First-principles data

AcCdInO4 in Pnma, #62 / DFT (r2SCAN) / ρ: 7.52 g/cc / energy relative to competing phases: 75 meV atom⁻¹ / cohesive energy (E_coh): 4.90 eV atom⁻¹
C2N2S3Zr in C2/m, #12 / a learned potential, which relaxed it where DFT didn't / volume from machine-learning force field relaxation without DFT refinement: 21.35 A^3/atom / formation energy (MLIP relaxation, no DFT): -0.309 eV atom⁻¹ / energy relative to competing phases after MLIP-only relaxation: 414 meV atom⁻¹
Be3Te4Zn in P-4m2, #115 / DFT (r2SCAN) / ρ: 5.20 g/cc / energy relative to competing phases: 15 meV atom⁻¹ / cohesive energy (E_coh): 3.22 eV atom⁻¹
hexagonal yttrium orthoaluminate / hybrid DFT (HSE06) / computed minimum direct energy gap: 5.70 eV
F6Mn2V in C2/m, #12 / DFT (r2SCAN) / net spin moment: 0.22 Bohr magnetons per atom
Rb2NaLuCl6 in Fm-3m / DFT (PBE) / ΔH_f: -2.13 eV atom⁻¹
GaGe3Ir2 in P-4m2, #115 / PBEsol with the coupling to phonons / electronic specific heat coefficient γ: 20.49 mJ/(mol K²)
CuTe2F in P21 / r2SCAN+rVV10 / ΔH_f: -0.66 eV atom⁻¹